With HSE06 + spin-orbit coupling, we obtain for holes in tetragonal As$_4$MgSi$_2$Zn in I$\bar{4}$, No. 82 a highest power factor normalised by the relaxation time at 300 K of 9.3 ×10¹⁰ W/(m K² s), a highest power factor normalised by the relaxation time at 600 K of 33 ×10¹⁰ W/(m K² s) and a highest power factor normalised by the relaxation time at 900 K of 59 ×10¹⁰ W/(m K² s).
With optPBE-vdW, we obtain for tetragonal Br$_2$Cl$_4$Rb$_2$Te in I4/mmm, No. 139 a reciprocal of the direction-averaged inverse hole effective mass of 1.521 m_e.
Calculations on monoclinic Ag$_2$F$_6$LiSc in P2$_1$/c, No. 14 with r2SCAN yield an average net Bader charge per Li atom of 0.92 e, an average net Bader charge per Ag atom of 0.79 e, an average net Bader charge per Sc atom of 2.23 e and an average net Bader charge per F atom of -0.79 e.
With r2SCAN, we obtain for cubic Ir$_7$Zn in Fm$\bar{3}$m, No. 225 an electronic density of states N(E$_F$) with SO coupling of 0.79 per eV per atom and a spin-orbit-corrected cohesive energy E$_{coh}$ of 5.83 eV atom⁻¹.
With r2SCAN with HSE06 band edges, we obtain for substitutional F on the O site (FO) in cubic O$_8$SnSr$_6$ in Fm$\bar{3}$m, No. 225 (Wyckoff position 24e (0.21, 0, 0), at the chemical potential limit most favorable to the defect) a midgap formation energy of -0.46 eV.
Calculations on Si–C–H glass (46 at.% Si, 47 at.% C and 7 at.% H, mass density 2.418 g cm⁻³) with r2SCAN+rVV10 (remark: a learned potential made the glass; the glass is under strong stress) yield a Cahill-Pohl minimum thermal conductivity at 300 K of 1.5 W/mK, a κ$_{min}$ (Cahill-Pohl, high-T limit) of 2.2 W/mK, a P-wave velocity V$_P$ of 9.38 km/s and a v$_T$ of 6.07 km/s.
Calculations on monoclinic HfSnTa$_2$ in P2$_1$/m, No. 11 with r2SCAN yield a principal component of the electric field gradient at the hafnium site of -13.6 ×10²¹ V/m², a η$_Q$(Hf) of 0.69, an absolute value of the nuclear quadrupole coupling constant of hafnium of 1108 MHz, a highest NQR transition frequency for Hf of 226 MHz, a principal component of the electric field gradient at the tin site of -2.55 ×10²¹ V/m² and a η$_Q$(Sn) of 0.97.
With r2SCAN + spin-orbit coupling, we obtain for orthorhombic Mn$_2$Na$_4$O$_5$ in Fddd, No. 70 a μ$_{orb}$ of Mn (spins ∥ b) of -0.022 μB.
With r2SCAN, we obtain for a (10$\bar{1}$1) slab of rhombohedral AlCrInMnTi$_4$ in R3m, No. 160 a surface formation energy of 2.0 J m-2.
Calculations on Ag2MgGeSe4 in I-4 with r2SCAN+rVV10 yield a per cent change in a-axis length for a unit-cell volume change of 1 per cent of 0.30 and a Δc/c (%) per 1% ΔV/V of 0.40.
With PET-OMat-S (machine-learned potential), we obtain for W2Nb4C5Si in P3m1 a formation energy per atom of -0.2 eV atom⁻¹.
With r2SCAN+U+rVV10, we obtain for monoclinic cobalt dioxide in C2/m, No. 12 a Pugh ratio (K/G) of 1.85, a longitudinal sound velocity of 5.23 km/s, a S-wave velocity V$_S$ of 2.93 km/s, an average acoustic velocity of 3.27 km/s, a characteristic Debye temperature Θ of 452 K and a minimum phonon thermal conductivity of 1.3 W/mK.